Simulation summary

## Sr3NiSi5 (P-62m, #189)
r2SCAN results
net magnetic moment: 0.00 μB/formula unit

## L12 TiCo3 (Pm-3m)
r2SCAN results
net magnetic moment: 2.83 μB/formula unit

## UFe2Si2 (I4/mmm, #139)
LDA results
net magnetic moment: 0.00 μB/formula unit

## Zn2Sn2As3N (C2)
r2SCAN results
net magnetic moment: 0.00 μB/formula unit

## Fe3Co2Pd (P4/mmm, #123)
WC results
remark: another spin order may be lower
net magnetic moment: 12.09 μB/formula unit

## ZrTi3 (Pmmn, #59)
r2SCAN results
net magnetic moment: 0.00 μB/formula unit

## Ce3AlTiS7 (P63)
r2SCAN results
net magnetic moment: 5.00 μB/formula unit

## Pr2Fe3B12 (Pmm2, #25)
PBE results
remark: 4f moments left out
net magnetic moment: 0.00 μB/formula unit

## ZnWO4 (zinc tungsten oxide) (C2/m, #12)
r2SCANh results
net magnetic moment: 0.00 μB/formula unit

## InAlNbTe5 (P-1, #2)
r2SCAN+rVV10 results
net magnetic moment: 0.00 μB/formula unit

## rock salt yttrium(II) oxide
r2SCAN results
net magnetic moment: 0.00 μB/formula unit

## ZrOsSi (P-62m, #189)
r2SCAN results
net magnetic moment: 0.00 μB/formula unit

## Fe2CrO4 (chromium ferrite) (Imma, #74)
r2SCAN results
net magnetic moment: 2.87 μB/formula unit

## NdCu2Al (P63/mmc, #194)
r2SCAN results
remark: 4f moments left out; the magnetic order is undecided
net magnetic moment: 0.3 μB/formula unit

## Na2BaMn(PO4)2 (P-3m1, #164)
r2SCAN+U results
net magnetic moment: 0.00 μB/formula unit

## ThGe2 (thorium digermanide) (Cmcm, #63)
r2SCAN results
net magnetic moment: 0.00 μB/formula unit

## KVO3·H2O (P212121)
r2SCAN results
net magnetic moment: 0.00 μB/formula unit

## Rh5Sn3 (Pbam, #55)
r2SCAN results
net magnetic moment: 0.00 μB/formula unit

## Sc2CoRh (P4/mmm, #123)
r2SCAN results
net magnetic moment: 0.00 μB/formula unit

## BaH2SI2 (Pnma, #62)
r2SCAN results
net magnetic moment: 0.00 μB/formula unit

## Ba2ZnBi2 (Ibam, #72)
r2SCAN+rVV10 results
net magnetic moment: 0.00 μB/formula unit

## K2SO4 (P63mc)
PBE results
net magnetic moment: 0.00 μB/formula unit

## CrNiSn (F-43m, #216)
PBEsol results
remark: not the ground state
net magnetic moment: 2.12 μB/formula unit

## Fe11Si (Cmmm)
PBEsol results
net magnetic moment: 22.07 μB/formula unit